DFT (r2SCAN) run on Mg3Cu2Zn2P4 (P-3m1) finished: unit cell volume = 179.0 Å³, number of formula units Z = 1